formula	symmetry	case	functional	remark	net magnetic moment [μB/atom]
FeCo4Ni7	P-1	(001) surface, 12.0 Å film	r2SCAN	-	1.30
CsV2Br6	No. 12	-	r²SCAN+U+rVV10	-	0.56
Cr4Rh4Ir5	No. 87	-	r2SCAN	-	0.00
In2TeSe2	I41md	-	HSEsol	-	0.00
Rb2KNpCl6	No. 14	-	r²SCAN+U	-	0.40
Dy3Y2S7	C2/m	-	r2SCAN	4f moments left out	0.00
K2Fe(CO3)2	No. 12	-	r²SCAN+U	-	0.00
Sr2TiRuO6	No. 225	-	r2SCAN	-	0.20
Cu2Ta4O11	C2/c	-	r2SCAN	-	0.00
KCeThTe6	Amm2	-	r²SCAN+rVV10	-	0.00
HfMn4Ga	F-43m	-	r2SCAN	-	0.00
Na2UO4	C2/m	-	r²SCAN+rVV10	-	0.00
URh2Zn20	Fd-3m	-	r2SCAN	-	0.11
TaVMn4	F-43m	-	r2SCAN	-	0.00
Sc2Mn2GeSiC	No. 8	-	r2SCAN	-	0.05
VFe7RuPd	No. 99	-	r2SCAN	the magnetic order is undecided	0.00
BaSrRuNbO6	No. 216	-	r2SCAN	-	0.10
ordered Ge0.5Si0.5B19As19	No. 143	-	HSE06	-	0.00
Nb5VRh2	No. 115	-	r2SCAN	-	0.06
BiCoSe	No. 31	-	r2SCAN	-	0.00
Sc6GaAl	Pm-3	-	r2SCAN	-	0.00
CoAu2CuSn2	Immm	+0.75% uniaxial strain along [100]	AM05	not the ground state	0.14
In15B2As15S62F2	No. 1	-	r²SCAN+rVV10	-	0.00
Sc6Mn2Ag	No. 71	-	r2SCAN	-	0.35